{"compound": "ScHf2Fe", "space_group": "Cmcm, no. 63", "method": "r²SCAN", "Sc 3d orbital occupancy per atom": 1.8, "centre of gravity of the occupied Sc 3d states with respect to the Fermi energy [eV]": -1.36, "Hf 5d orbital occupancy per atom": 3.1, "centre of gravity of the occupied Hf 5d states with respect to the Fermi energy [eV]": -1.71, "Fe 3d orbital occupancy per atom": 6.9, "centre of gravity of the occupied Fe 3d states with respect to the Fermi energy [eV]": -1.99}
{"compound": "LiLaGe", "space_group": "P-62m, no. 189", "method": "r²SCAN", "Ge 4p orbital occupancy per atom": 3.4, "centre of gravity of the occupied Ge 4p states with respect to the Fermi energy [eV]": -1.28}
{"compound": "Li2CeYSe4", "space_group": "P2/m, no. 10", "method": "r²SCAN", "Ce 5d orbital occupancy per atom": 1.8, "Ce 4f orbital occupancy per atom": 1.2, "normalized first moment of the occupied Ce 4f projected density of states about the VBM [eV]": -0.29, "Y 4d orbital occupancy per atom": 1.7, "Se 4p orbital occupancy per atom": 4.8, "normalized first moment of the occupied Se 4p projected density of states about the VBM [eV]": -3.02}
{"compound": "Sr2CeTcO6", "space_group": "P21/c, no. 14", "method": "r²SCAN", "O 2p orbital occupancy per atom": 4.9, "normalized first moment of the occupied O 2p projected density of states about the VBM [eV]": -3.42}
{"compound": "InTe", "space_group": "Fm-3m, no. 225", "method": "r²SCAN+rVV10", "In 5s orbital occupancy per atom": 1.5, "centre of gravity of the occupied In 5s states with respect to the Fermi energy [eV]": -4.84, "In 5p orbital occupancy per atom": 1.6, "Te 5s orbital occupancy per atom": 1.7, "centre of gravity of the occupied Te 5s states with respect to the Fermi energy [eV]": -11.70, "Te 5p orbital occupancy per atom": 4.2}
{"compound": "Th2N2Te", "space_group": "I4/mmm", "method": "r²SCAN", "Te 5s orbital occupancy per atom": 1.7, "normalized first moment of the occupied Te 5s projected density of states about the VBM [eV]": -10.23, "Te 5p orbital occupancy per atom": 4.6, "normalized first moment of the occupied Te 5p projected density of states about the VBM [eV]": -1.78}
{"compound": "C40 TaGe2", "method": "r²SCAN", "Ta 5d orbital occupancy per atom": 4.2, "centre of gravity of the occupied Ta 5d states with respect to the Fermi energy [eV]": -2.91, "Ge 4s orbital occupancy per atom": 1.3, "centre of gravity of the occupied Ge 4s states with respect to the Fermi energy [eV]": -9.07, "Ge 4p orbital occupancy per atom": 2.7, "centre of gravity of the occupied Ge 4p states with respect to the Fermi energy [eV]": -4.37}
{"compound": "Ba2CuAl", "space_group": "R3m", "method": "r²SCAN+rVV10", "Ba 5p orbital occupancy per atom": 6.0, "centre of gravity of the occupied Ba 5p states with respect to the Fermi energy [eV]": -14.24, "Cu 3d orbital occupancy per atom": 9.8, "centre of gravity of the occupied Cu 3d states with respect to the Fermi energy [eV]": -3.03, "Al 3p orbital occupancy per atom": 3.1, "centre of gravity of the occupied Al 3p states with respect to the Fermi energy [eV]": -1.55}
{"compound": "ScGe3", "space_group": "Pm-3m", "method": "r²SCAN", "Sc 3d orbital occupancy per atom": 2.0, "centre of gravity of the occupied Sc 3d states with respect to the Fermi energy [eV]": -2.92, "Ge 4s orbital occupancy per atom": 1.6, "centre of gravity of the occupied Ge 4s states with respect to the Fermi energy [eV]": -8.30, "Ge 4p orbital occupancy per atom": 2.6, "centre of gravity of the occupied Ge 4p states with respect to the Fermi energy [eV]": -4.00}
{"compound": "K6I5Br", "space_group": "C2/m, no. 12", "method": "r²SCAN+rVV10", "K 3p orbital occupancy per atom": 6.0, "normalized first moment of the occupied K 3p projected density of states about the VBM [eV]": -12.22, "I 5p orbital occupancy per atom": 5.7, "normalized first moment of the occupied I 5p projected density of states about the VBM [eV]": -0.56, "Br 4p orbital occupancy per atom": 5.8, "normalized first moment of the occupied Br 4p projected density of states about the VBM [eV]": -1.10}
{"compound": "C14H11F6N2OP", "space_group": "P-1, no. 2", "method": "r²SCAN+rVV10", "O 2p orbital occupancy per atom": 4.6, "normalized first moment of the occupied O 2p projected density of states about the VBM [eV]": -3.49, "N 2p orbital occupancy per atom": 3.0, "normalized first moment of the occupied N 2p projected density of states about the VBM [eV]": -6.61, "F 2p orbital occupancy per atom": 5.6, "normalized first moment of the occupied F 2p projected density of states about the VBM [eV]": -4.97}
{"compound": "Ca4MgRh", "space_group": "C2/c, no. 15", "method": "r²SCAN", "Rh 4d orbital occupancy per atom": 9.0, "centre of gravity of the occupied Rh 4d states with respect to the Fermi energy [eV]": -1.94}
{"compound": "Na4MgGe2S6", "space_group": "C2, no. 5", "method": "r²SCAN", "Ge 4s orbital occupancy per atom": 1.2, "normalized first moment of the occupied Ge 4s projected density of states about the VBM [eV]": -9.35, "Ge 4p orbital occupancy per atom": 2.3, "S 3p orbital occupancy per atom": 5.0, "normalized first moment of the occupied S 3p projected density of states about the VBM [eV]": -1.87}
{"compound": "C14H8Br2O2", "space_group": "P21212, no. 18", "method": "r²SCAN+rVV10", "Br 4p orbital occupancy per atom": 5.0, "normalized first moment of the occupied Br 4p projected density of states about the VBM [eV]": -2.43}
{"compound": "HfZr2TaN4", "space_group": "P2/m, no. 10", "method": "r²SCAN", "N 2p orbital occupancy per atom": 4.1, "centre of gravity of the occupied N 2p states with respect to the Fermi energy [eV]": -5.91}
{"compound": "CaAg3", "space_group": "Pmmn, no. 59", "method": "r²SCAN", "Ag 4d orbital occupancy per atom": 9.9, "centre of gravity of the occupied Ag 4d states with respect to the Fermi energy [eV]": -4.93}
{"compound": "CaPd5Ga7", "space_group": "Imm2, no. 44", "method": "r²SCAN", "Pd 4d orbital occupancy per atom": 9.3, "centre of gravity of the occupied Pd 4d states with respect to the Fermi energy [eV]": -3.53, "Ga 4s orbital occupancy per atom": 1.1, "centre of gravity of the occupied Ga 4s states with respect to the Fermi energy [eV]": -6.48, "Ga 4p orbital occupancy per atom": 2.1, "centre of gravity of the occupied Ga 4p states with respect to the Fermi energy [eV]": -3.60}
{"compound": "BaPd4As6", "space_group": "C2/c", "method": "r²SCAN", "As 4p orbital occupancy per atom": 3.5, "centre of gravity of the occupied As 4p states with respect to the Fermi energy [eV]": -3.43}
{"compound": "CaMg14Sb", "space_group": "Amm2, no. 38", "method": "r²SCAN", "Sb 5s orbital occupancy per atom": 1.9, "centre of gravity of the occupied Sb 5s states with respect to the Fermi energy [eV]": -9.67, "Sb 5p orbital occupancy per atom": 4.7, "centre of gravity of the occupied Sb 5p states with respect to the Fermi energy [eV]": -3.15}
{"compound": "YSc2HfRh4", "space_group": "R-3m, no. 166", "method": "r²SCAN", "Y 4d orbital occupancy per atom": 2.1, "centre of gravity of the occupied Y 4d states with respect to the Fermi energy [eV]": -2.91, "Sc 3d orbital occupancy per atom": 1.7, "centre of gravity of the occupied Sc 3d states with respect to the Fermi energy [eV]": -2.77, "Hf 5d orbital occupancy per atom": 2.8, "centre of gravity of the occupied Hf 5d states with respect to the Fermi energy [eV]": -3.20}
{"compound": "Al3O3N", "space_group": "R-3m", "method": "r²SCAN", "Al 3p orbital occupancy per atom": 0.7, "normalized first moment of the occupied Al 3p projected density of states about the VBM [eV]": -4.30, "O 2p orbital occupancy per atom": 5.2, "normalized first moment of the occupied O 2p projected density of states about the VBM [eV]": -4.17, "N 2p orbital occupancy per atom": 4.7, "normalized first moment of the occupied N 2p projected density of states about the VBM [eV]": -1.37}
{"compound": "BaCaTe2", "space_group": "R-3m, no. 166", "method": "r²SCAN+rVV10", "Ba 5p orbital occupancy per atom": 6.0, "normalized first moment of the occupied Ba 5p projected density of states about the VBM [eV]": -12.77, "Te 5s orbital occupancy per atom": 1.8, "normalized first moment of the occupied Te 5s projected density of states about the VBM [eV]": -9.70, "Te 5p orbital occupancy per atom": 5.4, "normalized first moment of the occupied Te 5p projected density of states about the VBM [eV]": -1.34}
{"compound": "MgMn4O8", "space_group": "C2/m, no. 12", "method": "r²SCAN+U", "Mn 3d orbital occupancy per atom": 4.8, "normalized first moment of the occupied Mn 3d projected density of states about the VBM [eV]": -3.69, "O 2p orbital occupancy per atom": 5.1, "normalized first moment of the occupied O 2p projected density of states about the VBM [eV]": -3.11}
{"compound": "FeNi14P", "space_group": "P4/mmm", "method": "r²SCAN", "Fe 3d orbital occupancy per atom": 6.6, "centre of gravity of the occupied Fe 3d states with respect to the Fermi energy [eV]": -3.59, "Ni 3d orbital occupancy per atom": 8.8, "centre of gravity of the occupied Ni 3d states with respect to the Fermi energy [eV]": -2.34, "P 3p orbital occupancy per atom": 3.8, "centre of gravity of the occupied P 3p states with respect to the Fermi energy [eV]": -6.01}